## InGaAlSb3 in P3m1
DFT (PBEsol) results
cell volume V (Z = 1): 184.9 Å³

## SrRh4Si4 in P42/nmc
r2SCAN meta-GGA results
cell volume V (Z = 2): 285.8 Å³

## InGa3Al4SbAs7 in P1
PET-OMAD-S (machine-learned potential) results
cell volume V (16 atoms): 387.8 Å³

## Lu2YB6 in P6/mmm
r2SCAN meta-GGA results
cell volume V (Z = 1): 103.0 Å³

## Ag2HgSiSTe3 in Cm
MACE-MPA-0+D3(BJ) (machine-learned potential) results
cell volume V (16 atoms): 458.5 Å³
volume per atom: 28.65 Å³

## Ca2Hf3O8 in R-3m
r2SCAN meta-GGA results
cell volume V (hexagonal axes, Z = 3): 552.2 Å³
volume per atom: 14.16 Å³

## cubic NaClO3
r2SCAN+rVV10 results
cell volume V (Z = 4): 271.8 Å³

## Bi2Sn3P6 in R3m
MACE-MPA-0 (machine-learned potential) results
cell volume V (hexagonal axes): 756.6 Å³
number of atoms in the cell: 33

## Y4CI5 in C2/m
r2SCAN+rVV10 results
cell volume V: 607.8 Å³
number of formula units Z: 2
volume per atom: 30.39 Å³

## Mn3FeGe3 in Cmc21
r2SCAN meta-GGA results
cell volume V (140 atoms): 2106 Å³
volume per atom: 15.04 Å³

## TaNbMo2C2 in P3m1
DFT (PBE) results
cell volume V: 80.15 Å³
number of formula units Z: 1
volume per atom: 13.36 Å³

## La2Pt3AgAs4 in P-4m2
r2SCAN meta-GGA results
cell volume V: 202.0 Å³
number of atoms in the cell: 10

## Cr3Co6InGa2 in Immm
DFT (PBEsol) results
cell volume V: 281.7 Å³
number of atoms in the cell: 24

## BiCdZnO2(PO4) in Pnma
r2SCAN meta-GGA results
cell volume V (40 atoms): 526.0 Å³

## TaWMo2 in Cmm2
DFT (PBEsol) results
cell volume V (8 atoms): 127.5 Å³

## Al in Fm-3m
vdW-DF-C09 results
cell volume V (4 atoms): 66.47 Å³
volume per atom: 16.62 Å³